DFT results

Within DFT-r2SCAN, PtNi2Si4 in C2/m is found to have a conventional cell volume of 189.1 Å³ and a number of atoms in the cell of 14.
Pt3Ir5Mo7W in Pm was studied in r²SCAN+rVV10, where its conventional cell volume equals 237.5 Å³, its number of atoms in the cell equals 16 and its volume per atom equals 14.84 Å³.
Within DFT-r2SCAN, TaNb2Si2 in P4/mbm is found to have a conventional cell volume (Z = 2) of 157.6 Å³ and a volume per atom of 15.76 Å³.
ZnMg5O6 in Cmmm was studied in DFT-PBEsol, where its conventional cell volume equals 225.7 Å³, its number of atoms in the cell equals 24 and its volume per atom equals 9.404 Å³.
Sn2InCuLi4 in R-3m was studied in PET-MAD-S 1.6 (machine-learned potential), where its conventional cell volume (hexagonal axes, 24 atoms) equals 415.8 Å³.
Within N12, vacancy-ordered double perovskite ZrCs2Br6 is found to have a conventional cell volume of 1375 Å³, a number of formula units Z of 4 and a volume per atom of 38.19 Å³.
Within OFR2, AlAuZr in F-43m is found to have a conventional cell volume of 244.9 Å³, a number of formula units Z of 4 and a volume per atom of 20.41 Å³.
Within MACE-MPA-0 (machine-learned potential), Zn4Ag3Mn in P4/mmm is found to have a conventional cell volume of 124.0 Å³ and a number of atoms in the cell of 8.
Al7P2N3Sb2 in R3m was studied in DFT-r2SCAN, where its conventional cell volume (hexagonal axes, Z = 3) equals 718.9 Å³.
GaRh2V in P4/mmm was studied in DFT-r2SCAN, where its conventional cell volume equals 53.90 Å³ and its number of atoms in the cell equals 4.
Within DFT-PBEsol, AlSc4N5 in I4/mmm is found to have a conventional cell volume of 214.2 Å³ and a number of formula units Z of 2.
HfAl2ZnN4 in Pm was studied in DFT-PBEsol, where its conventional cell volume (8 atoms) equals 94.73 Å³.
Within MEAM (force field), FeCo in P-6m2 is found to have a conventional cell volume (Z = 1) of 22.86 Å³.
Within optB86b-vdW+U, 2H-InCuO2 is found to have a conventional cell volume (8 atoms) of 111.1 Å³.
Within DFT-r2SCAN, LiRb2PS4 in Fddd is found to have a conventional cell volume of 1787 Å³ and a number of atoms in the cell of 64.
Within PBE+U, VSr2Ge2O8 in P4bm is found to have a conventional cell volume of 399.4 Å³, a number of atoms in the cell of 26 and a volume per atom of 15.36 Å³.
CsCl-type ZrCu was studied in MACE-MPA-0 (machine-learned potential), where its conventional cell volume equals 35.01 Å³ and its number of formula units Z equals 1.
ZrNb2TaS8 in P-6m2 was studied in r²SCAN+D3(BJ), where its conventional cell volume equals 242.9 Å³ and its number of atoms in the cell equals 12.
Within PET-OMAD-S (machine-learned potential), AgIrRu2 in Pmmm is found to have a conventional cell volume (Z = 1) of 57.18 Å³.
Within DFT-PBEsol, CdHg4Te5 in I-4m2 is found to have a conventional cell volume of 689.1 Å³, a number of formula units Z of 2 and a volume per atom of 34.45 Å³.
HfSi in Cmmm was studied in DFT-PBE, where its conventional cell volume (Z = 2) equals 70.70 Å³.
Within DFT-PBEsol, KUO3 in Pm-3m is found to have a conventional cell volume (5 atoms) of 78.67 Å³ and a volume per atom of 15.73 Å³.
Sn4AuSb in C2/c was studied in PET-OMAD-S (machine-learned potential), where its conventional cell volume equals 617.8 Å³ and its number of formula units Z equals 4.
Within DFT-r2SCAN, BiPO4 in P31m is found to have a conventional cell volume (18 atoms) of 249.1 Å³.
Within r²SCAN+rVV10, hexagonal SrLiPO4 in P63 is found to have a conventional cell volume (14 atoms) of 178.9 Å³.
LiKTe in Pnma was studied in DFT-r2SCAN, where its conventional cell volume (Z = 4) equals 349.6 Å³.
AlNaF4 in Cmcm was studied in DFT-r2SCAN, where its conventional cell volume (24 atoms) equals 281.8 Å³ and its volume per atom equals 11.74 Å³.
bcc Sb was studied in HSEsol, where its conventional cell volume equals 50.90 Å³ and its number of atoms in the cell equals 2.
NiRuGe2 in Pmc21 was studied in DFT (LDA), where its conventional cell volume equals 107.8 Å³, its number of formula units Z equals 2 and its volume per atom equals 13.47 Å³.
MnBaI4 in I41/amd was studied in r²SCAN+U, where its conventional cell volume equals 1173 Å³ and its number of atoms in the cell equals 24.
AlAgP2Se5S in P1 was studied in r²SCAN+D3(BJ), where its conventional cell volume equals 228.8 Å³ and its number of atoms in the cell equals 10.
Ni7Te6O18Cl2 in R-3 was studied in r²SCAN+U, where its conventional cell volume (hexagonal axes) equals 1465 Å³ and its number of atoms in the cell equals 99.